1. yttrium gallium germanide (Y2GaGe) (Amm2): r²SCAN shear modulus 59.4 GPa, Young's modulus 143 GPa, Poisson ratio 0.20, density 5.73 g/cm³, hydrostatic bulk modulus 80.0 GPa, universal anisotropy index 0.29
2. intermetallic TiPd2Cu2 (C2/m): r²SCAN interband ε2 (3 eV) 23, interband ε2 (5 eV) 6.1
3. potassium sodium erbium chloride (K2NaErCl6) (P2_1/c): r²SCAN+rVV10 shifted to the HSE06 gap refractive index at long wavelengths 1.64, electronic permittivity 2.71, refractive index at 589 nm 1.67, birefringence at long wavelengths 0.003, birefringence at 589 nm 0.003, Abbe number 46
4. HfZr2Ir2PdAl3 (Amm2): r²SCAN quadrupole coupling size (Zr) 30.0 MHz, highest NQR line (Zr) 8.92 MHz, field gradient Vzz (Pd) 8.05 ×10²¹ V/m², field gradient's asymmetry (Pd) 0.10, quadrupole coupling size (Pd) 129 MHz, highest NQR line (Pd) 38.5 MHz
5. lanthanum osmium iridium boride (LaOsIrB2) (Fdd2): r²SCAN bulk modulus 198 GPa
6. SrSbAsO6 (P312), absolute temperature 300 K: r²SCAN lattice thermal conductivity 9.6 W/(m K), isotopically pure lattice thermal conductivity 9.6 W/(m K), lattice thermal conductivity in 100 nm grains 6.5 W/(m K), lattice thermal diffusivity 4.3 mm²/s, isochoric heat capacity 2.22 MJ/(m³ K), heat capacity weighted anharmonic linewidth percent of frequency 0.98
7. lutetium zirconium indium oxide (Lu2ZrInO) (P4/mmm): GGA-PBEsol formation energy -1.33 eV per atom
8. actinium platinum iodide (AcPtI) (P-3m1): r²SCAN+rVV10 elastic constant (C11) 61.9 GPa, elastic constant (C12) 37.8 GPa, elastic constant (C13) 15.5 GPa, elastic constant (C33) 31.7 GPa, elastic constant (C44) 9.5 GPa, elastic constant (C14) 4.8 GPa
9. dysprosium ruthenium boride (DyRu4B4) (I4_1/acd): r²SCAN plasma frequency 2.23 eV, rms Fermi velocity 1.64 ×10⁵ m/s, resistivity times mean free path 17.4 ×10⁻¹⁶ Ω m², lowest plasma frequency 1.86 eV, highest plasma frequency 2.40 eV, resistivity times mean free path along best axis 15.2 ×10⁻¹⁶ Ω m²
10. BaMn3(PO4)3 (Imma): r²SCAN+U field gradient Vzz (Ba) 8.90 ×10²¹ V/m², field gradient's asymmetry (Ba) 0.19, quadrupole coupling size (Ba) 50.8 MHz, highest NQR line (Ba) 25.5 MHz
11. barium niobium sulfide (BaNbS3) (P6_3/mmc): r²SCAN field gradient Vzz (Ba) 1.41 ×10²¹ V/m², field gradient's asymmetry (Ba) 0.00, quadrupole coupling size (Ba) 8.03 MHz, highest NQR line (Ba) 4.02 MHz, field gradient Vzz (Nb) -13.0 ×10²¹ V/m², field gradient's asymmetry (Nb) 0.00
12. RuPt (P4/mmm): HISS volume 14.0 Å³ per atom
13. MnAuGa (P-6m2): r²SCAN states at the Fermi level per eV per atom of its element (Mn 3d) 0.38, states at the Fermi level per eV per atom of its element (Au 5d) 0.075, states at the Fermi level per eV per atom of its element (Ga 4s) 0.041, states at the Fermi level per eV per atom of its element (Ga 4p) 0.31
14. ScNbV2P2 (I4mm): PET-OMAD-S (machine-learned potential) lowest optical phonon at the zone centre (negative if imaginary) 154.8 cm⁻¹
15. intermetallic Sc3Zr (P-6m2): r²SCAN mean Bader charge (Sc) 0.49 e, mean Bader charge (Zr) -1.27 e
16. CrB-type YGe, absolute temperature 300 K: r²SCAN (remark: metallic, and in good metals electrons carry most of the heat; the lattice part leaves out scattering by electrons, so may be too high) electronic thermal conductivity by Wiedemann Franz at 300 K 26 W/(m K), lattice thermal conductivity 15 W/(m K), isotopically pure lattice thermal conductivity 17 W/(m K), lattice thermal conductivity in 100 nm grains 11 W/(m K), lattice thermal diffusivity 8.8 mm²/s, isochoric heat capacity 1.74 MJ/(m³ K), heat capacity weighted anharmonic linewidth percent of frequency 0.53
17. bismuth cobalt ruthenium oxide (BiCoRuO6) (P312): r²SCAN+U net magnetic moment 0.23 μB per atom
18. LaHICl (P6_3mc), absolute temperature 300 K: r²SCAN+rVV10 frequency below which heat is carried (50%) 47 cm-1, frequency below which heat is carried (90%) 114 cm-1
19. Cs2CdThO4 (P2/m): HSE computed least direct gap 3.97 eV, computed band gap with spin-orbit coupling 3.52 eV, computed least direct gap with spin-orbit coupling 3.95 eV
20. TiAl3(112) (I4/mmm)/HfO2(210) (Pca2_1): r²SCAN+rVV10 (remark: this method failed a lab check: work of separation) work of separation 1.67 J/m²
21. ScGa(BO3)2 (R-3), negative charge carriers (e⁻): HSE06 + spin-orbit coupling highest power factor over relaxation time (300 K) 17 ×10¹⁰ W/(m K² s), highest power factor over relaxation time (600 K) 32 ×10¹⁰ W/(m K² s), highest power factor over relaxation time (900 K) 36 ×10¹⁰ W/(m K² s)
22. La40O60 glass, carbon incorporated on the oxygen site (C_O), averaged over sites, EF = E_VBM, chemical potentials from graphite and the O2 molecule: r²SCAN (remark: the same calculation in HSE06 failed its lab check; a learned potential made the glass) formation energy (charge +2) 2.92 eV, formation energy (charge +1) 5.26 eV, formation energy (charge 0) 7.94 eV, formation energy (charge -1) 10.62 eV, formation energy (charge -2) 13.22 eV
23. intermetallic MnPd2Ag (P4/mmm): r²SCAN + spin-orbit coupling magnetic anisotropy constant -0.21 MJ/m³, magnetic anisotropy energy -0.081 meV per magnetic atom, spin magnetisation 0.87 T
24. RbSiH (P21/m): r²SCAN+rVV10 shifted to the HSE06 gap computed onset above band gap 0.12 eV, onset of direct absorption at 10 per μm 2.09 eV, direct absorption at 589 nm 10 per μm, efficiency of an ideal solar cell 0.5 μm thick by direct absorption 28.7 %
25. tungsten aluminum nitride (WAlN2) (P3m1), neutral missing aluminum atom (v_Al) (site 1 of 2), periodic cell with 32 atoms: r²SCAN mean outward shift of the defect site's first shell of neighbours 0.136 Å, largest shift of a host atom 0.175 Å
26. barium iridium hydride (Ba2IrH5) (I4mm): PET-OMAD-S (machine-learned potential) lowest optical phonon at the zone centre (negative if imaginary) 91.26 cm⁻¹
27. ThPaZr2Sb2 (I4mm): r²SCAN largest atomic moment 0.86 μB, magnetisation 0.00 T, size of the spin polarisation at Fermi level 0.00 %, lead of parallel spins over the best other order -23 meV per magnetic atom
28. sodium calcium lanthanum selenide (NaCa2LaSe4) (P2/m): r²SCAN+rVV10 shifted to the HSE06 gap refractive index at 589 nm (at 40° from a) 2.45, refractive index at 589 nm (along b) 2.47, refractive index at 589 nm (at 21° from c) 2.54
29. intermetallic BaAg2ZnGa (Imm2): r²SCAN computed band gap 0.00 eV
30. Sr6Te3SeS2 (C2/m), negative charge carriers (e⁻): r²SCAN + spin-orbit coupling Seebeck coefficient at 300 K (doping 1e+18 per cm³) -490 μV/K, Seebeck coefficient at 300 K (doping 1e+19 per cm³) -294 μV/K, Seebeck coefficient at 300 K (doping 1e+20 per cm³) -121 μV/K, Seebeck coefficient at 300 K (doping 1e+21 per cm³) -26 μV/K
31. intermetallic CoRu2Ga3 (P4/mmm): r²SCAN electrons per atom (filled shells, Ga 4p) 2.1, band centre from the Fermi level (filled shells, Ga 4p) -4.16 eV
32. ScHfCoRh (F-43m): r²SCAN states at the Fermi level per eV per atom of its element (Sc 3d) 0.27, states at the Fermi level per eV per atom of its element (Hf 5d) 0.45, states at the Fermi level per eV per atom of its element (Co 3d) 0.14, states at the Fermi level per eV per atom of its element (Rh 4d) 0.16